First-principles data

r2SCAN+rVV10 run on In5NaSe4S4 in No. 216 finished: magnetic moment = 0.00 Bohr magnetons per atom